First-principles data

RaAc2Sn2GeO10 [P4/mmm]
functional: hybrid DFT (HSE06)
energy relative to competing phases: 87 meV atom⁻¹

Rb3ZnP2H [Cm]
functional: DFT (r2SCAN)
energy relative to competing phases: 56 meV atom⁻¹

KMo3S3 [P63/m]
functional: r²SCAN+rVV10
energy relative to competing phases: -80 meV atom⁻¹

Pt5SbTe4 [R3m]
functional: DFT (r2SCAN)
energy relative to competing phases: 23 meV atom⁻¹
density of states at the Fermi level: 0.42 per eV per atom

L12 HfPt3
functional: DFT (r2SCAN)
energy relative to competing phases: -143 meV atom⁻¹
density of states at the Fermi level: 0.05 per eV per atom

HfMnSi [P-62m]
functional: DFT (r2SCAN)
energy relative to competing phases: 5 meV atom⁻¹
density of states at the Fermi level: 0.35 per eV per atom

TlLuF4 [I4/mcm]
functional: DFT (r2SCAN)
energy relative to competing phases: 57 meV atom⁻¹

Mg5(OH)10·18H2O [P1]
functional: r²SCAN+rVV10
energy relative to competing phases: 24 meV atom⁻¹

Mg2GaTe2I3 [P3m1]
functional: r²SCAN+rVV10
energy relative to competing phases: 12 meV atom⁻¹

ordered GeSb0.5P1.5 [Pnma]
functional: DFT (r2SCAN)
energy relative to competing phases: 7 meV atom⁻¹

manganese chromate (MnCrO4) [Pca21]
functional: r²SCAN+U
energy relative to competing phases: 66 meV atom⁻¹

MnFeP2 [P21/m]
functional: DFT (r2SCAN)
energy relative to competing phases: 17 meV atom⁻¹
density of states at the Fermi level: 0.30 per eV per atom

MgBeH4 [I41/amd]
functional: DFT (r2SCAN)
energy relative to competing phases: 6 meV atom⁻¹

Y2MnFeO6 [P21/c]
functional: r²SCAN+U
energy relative to competing phases: 20 meV atom⁻¹

HoPd5Ge [P4/mmm]
functional: DFT (r2SCAN)
energy relative to competing phases: -26 meV atom⁻¹
density of states at the Fermi level: 0.15 per eV per atom

rhodium ditelluride (RhTe2) [Pnnm]
functional: r²SCAN+rVV10
energy relative to competing phases: 50 meV atom⁻¹
density of states at the Fermi level: 0.75 per eV per atom

indium(I) tetrafluoroborate (InBF4) [Pbcn]
functional: r²SCAN+rVV10
energy relative to competing phases: 14 meV atom⁻¹

MgZnSi2O6 [C2/c]
functional: DFT (r2SCAN)
energy relative to competing phases: 34 meV atom⁻¹

lithium metaborate dihydrate (LiH4BO4) [P2]
functional: r²SCAN+rVV10
energy relative to competing phases: 30 meV atom⁻¹

CoZn3 [Pm-3m]
functional: DFT (r2SCAN)
energy relative to competing phases: 39 meV atom⁻¹
density of states at the Fermi level: 0.53 per eV per atom

YNbCo2Ge2Si2 [Immm]
functional: DFT (r2SCAN)
energy relative to competing phases: 28 meV atom⁻¹
density of states at the Fermi level: 0.45 per eV per atom

Cs4Cd3 [P63/m]
functional: DFT (r2SCAN)
energy relative to competing phases: 24 meV atom⁻¹
density of states at the Fermi level: 0.77 per eV per atom

SrPd2Ge2 [I4/mmm]
functional: DFT (r2SCAN)
energy relative to competing phases: -30 meV atom⁻¹
density of states at the Fermi level: 0.53 per eV per atom

LaAu [Pnma]
functional: DFT (r2SCAN)
energy relative to competing phases: -73 meV atom⁻¹